Calculations on monoclinic NiTlTe [#12] with PBEsol+DMFT yield a Sommerfeld coefficient γ of 2.829 mJ/(mol K²). Calculations on Cd2AgGaTe4 [I-42m] with GGA-PBEsol yield a minimum optical phonon frequency ω_min at the Γ point (imaginary modes negative) of 32.31 cm^-1, an isotropically averaged linear thermal expansion coefficient (TEC) at 300 K of 5.568 10⁻⁶/K, a macroscopic Grüneisen parameter at 300 K of 0.597, a heat capacity Cp at 300 K of 194.56 J/(mol K) and an absolute entropy at 298.15 K of 368.80 J/(mol K). With r²SCAN, we obtain for hexagonal Sc6MnSn2 [#189] an energy above the convex hull of 16 meV per atom, an energy of cohesion of 4.23 eV atom⁻¹, a Fermi-level density of states of 0.69 per eV per atom, a Sommerfeld constant without mass enhancement of 14.76 mJ/(mol K²), a calculated density of 4.51 g/cm3 and a DFT+SOC formation energy of -0.459 eV atom⁻¹. With r2SCAN+rVV10, we obtain for monoclinic Ga2Te2S [#9] a Cv(50 K) of 48.0 J/(mol K), a Cv(100 K) of 84.0 J/(mol K), a Cv(200 K) of 109.5 J/(mol K), a Cv(298 K) of 117.0 J/(mol K), a Cv(600 K) of 122.5 J/(mol K) and a Cv(1000 K) of 124.0 J/(mol K). Calculations on monoclinic Ba2Pd6CuSi [#12] with r²SCAN yield an energy above the convex hull of 55 meV per atom, an energy of cohesion of 4.27 eV atom⁻¹, a Fermi-level density of states of 0.33 per eV per atom, a Sommerfeld constant without mass enhancement of 7.7 mJ/(mol K²) and a calculated density of 7.96 g/cm3. With r²SCAN, we obtain for rhombohedral Sr6CaHf(BO3)6 [#148] a density ρ at T = 300 K of 4.40 g/cm3, a bulk modulus K0 in the static approximation of 68 GPa, a bulk modulus (0 K) of 63 GPa, a bulk modulus (300 K) of 58 GPa, a heat capacity Cp at 300 K of 560 J/(mol K) and a specific heat (300 K) of 0.509 J g⁻¹ K⁻¹. With r²SCAN, we obtain for cubic SrInSn4 [#216] an energy above the convex hull of 147 meV per atom, an energy of cohesion of 3.04 eV atom⁻¹, a Fermi-level density of states of 0.50 per eV per atom, a Sommerfeld constant without mass enhancement of 7.08 mJ/(mol K²), a calculated density of 6.36 g/cm3 and a DFT+SOC formation energy of -0.166 eV atom⁻¹. Calculations on murdochite-type Ni6MnO8 with r2SCAN+U yield a phonon entropy at 50 K of 8 J/(mol K), a phonon entropy at 100 K of 46 J/(mol K), a phonon entropy at 200 K of 158 J/(mol K), a phonon entropy at 298 K of 261 J/(mol K), a phonon entropy at 600 K of 489 J/(mol K) and a phonon entropy at 1000 K of 672 J/(mol K). Calculations on monoclinic Mn4CoNi3Ge4 [#6] with r²SCAN yield an energy above the convex hull of 25 meV per atom, an energy of cohesion of 4.21 eV atom⁻¹, a Fermi-level density of states of 0.39 per eV per atom, a Sommerfeld constant without mass enhancement of 10.9 mJ/(mol K²) and a calculated density of 7.76 g/cm3. Calculations on orthorhombic CrMnFe2 [#71] with r²SCAN yield an energy above the convex hull of 52 meV per atom, an energy of cohesion of 3.96 eV atom⁻¹, a Fermi-level density of states of 0.39 per eV per atom, a Sommerfeld constant without mass enhancement of 3.64 mJ/(mol K²) and a calculated density of 7.31 g/cm3. Calculations on orthorhombic CuMnVS4 [#74] with r²SCAN yield an energy above the convex hull of 0.0 meV per atom, an energy of cohesion of 4.29 eV atom⁻¹, a Fermi-level density of states of 0.32 per eV per atom, a Sommerfeld constant without mass enhancement of 5.25 mJ/(mol K²) and a calculated density of 4.12 g/cm3. With r²SCAN, we obtain for orthorhombic Pt4CuZn8 [#25] an energy above the convex hull of 77 meV per atom, an energy of cohesion of 3.35 eV atom⁻¹, a Fermi-level density of states of 0.23 per eV per atom, a Sommerfeld constant without mass enhancement of 7.0 mJ/(mol K²), a calculated density of 12.14 g/cm3 and a DFT+SOC formation energy of -0.380 eV atom⁻¹. Calculations on monoclinic CsH2PO4 [#4] with r²SCAN yield a phonon entropy at 50 K of 32.8 J/(mol K), a phonon entropy at 100 K of 69.6 J/(mol K), a phonon entropy at 200 K of 123.2 J/(mol K), a phonon entropy at 298 K of 163.2 J/(mol K), a phonon entropy at 600 K of 256.0 J/(mol K) and a phonon entropy at 1000 K of 340.0 J/(mol K). With r2SCAN+rVV10, we obtain for monoclinic NbOBr2 [#5] a phonon entropy at 50 K of 15.6 J/(mol K), a phonon entropy at 100 K of 44.8 J/(mol K), a phonon entropy at 200 K of 93.2 J/(mol K), a phonon entropy at 298 K of 127.2 J/(mol K), a phonon entropy at 600 K of 192.4 J/(mol K) and a phonon entropy at 1000 K of 242.4 J/(mol K). Calculations on tetragonal V5MnOs4 [#123] with PBEsol+DMFT yield a Sommerfeld coefficient γ of 33.18 mJ/(mol K²). With r²SCAN, we obtain for WFe3Ir4 [C2/m] an energy above the convex hull of 88 meV per atom, an energy of cohesion of 6.48 eV atom⁻¹, a Fermi-level density of states of 0.61 per eV per atom, a Sommerfeld constant without mass enhancement of 11.60 mJ/(mol K²), a calculated density of 16.94 g/cm3 and a DFT+SOC formation energy of -0.173 eV atom⁻¹.